First-principles data

Calculations on a Fm-3m Fe3Si(110)/Pnma Sb2S3(100) junction with r2SCAN+rVV10 (remark: this method failed a lab check: work of separation) yield an ideal work of separation (W_sep) of 1.91 J/m².

Calculations on a Cmcm ScGe(010)/I4/mcm Ta2Si(211) junction with r2SCAN+rVV10 yield an ideal work of separation (W_sep) of 2.92 J/m², a shortest distance across the interface of 2.57 Å and a contact potential difference Φ(ScGe) − Φ(Ta2Si) of -1.65 eV.

Calculations on Fm-3m TaN(100) on Fm-3m Co(100) with r2SCAN+rVV10 yield an ideal work of separation (W_sep) of 2.88 J/m², a shortest distance across the interface of 2.22 Å and a contact potential difference Φ(TaN) − Φ(Co) of -1.26 eV.

Calculations on a P63/mmc Ti3Al(0001)/P-6m2 WC(11-20) junction with r2SCAN+rVV10 yield an ideal work of separation (W_sep) of 5.86 J/m², a shortest distance across the interface of 2.21 Å and a contact potential difference Φ(Ti3Al) − Φ(WC) of -0.446 eV.

Calculations on a P63/mmc Ti(0001)/F-43m AlP(111)A junction with r2SCAN+rVV10 (remark: this method failed a lab check: work of separation) yield an ideal work of separation (W_sep) of 3.27 J/m².

With r2SCAN+rVV10, we obtain for the Al-terminated 211 MAX-type Nb2AlC(0001)/Ag(111) interface a separation work of 2.60 J/m², an interfacial work of adhesion (bounded above by 2γ of the metal) of 2.48 J/m², a contact angle (CA) of 0 degrees and an interlayer distance at the interface of 2.28 Å.

With r2SCAN+rVV10, we obtain for an I4/mmm TiAl3(001)/F-43m CdS(100) junction (remark: this method failed a lab check: work of separation) an ideal work of separation (W_sep) of 2.25 J/m².

Calculations on R-3m YOF(0001) on P21/m TiS3(10-1) with r2SCAN+rVV10 yield an ideal work of separation (W_sep) of 0.37 J/m², a shortest distance across the interface of 2.16 Å and an interfacial dipole energy of -0.38 eV.

With r2SCAN+rVV10, we obtain for a F-43m BeSe(110)/Cmc21 Al4CO4(110) junction an ideal work of separation (W_sep) of 0.898 J/m², a shortest distance across the interface of 1.55 Å and an interfacial dipole energy of -0.288 eV.

Calculations on a R-3m Ti8C5(01-12)/P63/mmc C(0001) junction with r2SCAN+rVV10 yield an ideal work of separation (W_sep) of 0.606 J/m², a shortest distance across the interface of 2.47 Å and a contact potential difference Φ(Ti8C5) − Φ(C) of -0.665 eV.

Calculations on an Ia-3 La2O3(110)/F-43m CdS(110) junction with r2SCAN+rVV10 yield an ideal work of separation (W_sep) of 1.16 J/m², a shortest distance across the interface of 2.17 Å and an interfacial dipole energy of -2.46 eV.

Calculations on P63/mmc Hf(0001) on Fm-3m Na2Te(111) with r2SCAN+rVV10 (remark: this method failed a lab check: work of separation) yield an ideal work of separation (W_sep) of 0.676 J/m².